Compound, Space group, Method, Cell volume [Å³], Number of formula units Z, Volume per atom [Å³]
KOH, P4/nmm, r2SCAN meta-GGA, 80.94, 2, 13.49